Simulation summary

## AuPd₅Ge₃ in P6₃/mcm, #193, under 2.5 GPa
r2SCAN results
mean atomic volume: 15.2 A^3/atom

## W2Ru5 in R-3m, -1.2% biaxial strain in the (0001) plane
r²SCAN+SOC results
DOS near EF (about ±0.2 eV): 1.074 states/eV per atom

## Cd₃Se₂Te in P3m1, #156
sX-LDA results
computed lowest direct bandgap: 0.724 eV

## FrBi(SeO4)2 in R-3
r2SCAN results
computed energy gap: 3.83 eV

## La₃Si₂ in P4/mbm, #127, (110)-oriented surface, terminated by 2 La over La
r2SCAN results
E_vac − EF: 2.67 eV

## amorphous Si₀.₃₅Ti₀.₀₇Te₀.₅₈O₂
r²SCAN+rVV10 results
remark: a learned potential made the glass
mass density ρm: 4.40 g/cm^3

## C20H14Br4N6O6 in P-1
r²SCAN+rVV10 results
density of states effective mass for electrons: 11 mₑ
electron effective density of states (Nc) at 300 K: 9.5e+20 cm^-3
ΔE to next CB: 0.32 eV
hole effective mass mp*: 15 mₑ
density of states effective mass of holes: 9.5 mₑ
Nv at 300 K: 7.3e+20 cm^-3

## Ba2PdZn3Ge4 in P-4m2
r2SCAN results
free-carrier plasma energy without interband screening: 4.37 eV
lowest unscreened intraband plasma energy over electric-field directions: 2.77 eV
position of the lowest plasmon resonance: 12.15 eV
solar absorptance of an opaque sample: 40 %
fraction of daylight transmitted by a 10-nm-thick film: 29 %
bandwidth of hyperbolic dispersion: 0.00 eV

## HgMg₂ in P4/nmm, #129, (101)-oriented surface
r2SCAN results
γ_surf: 0.67 J m-2

## IrCaCl₆ in C2/m, #12
r²SCAN+rVV10 results
energy above the convex hull: 62 meV/atom
E_coh per atom: 3.61 eV/atom
crystallographic density Dx: 3.29 g/cm^3
formation energy with SOC: -1.420 eV/atom
E_coh with spin-orbit coupling: 3.51 eV/atom

## BaSrTi₂O₆(110) [perovskite (100)]/Ge(100) interface
r²SCAN+rVV10 results
separation work: 1.07 J m-2
minimum interfacial distance: 1.98 angstrom
interfacial dipole: -0.365 eV

## MoW₄V in P-3m1, #164
r2SCAN results
single-crystal elastic constant C11: 469 GPa
single-crystal elastic constant C12: 197 GPa
single-crystal elastic constant C13: 210 GPa
single-crystal elastic constant C33: 465 GPa
single-crystal elastic constant C44: 150 GPa
single-crystal elastic constant C14: 21.8 GPa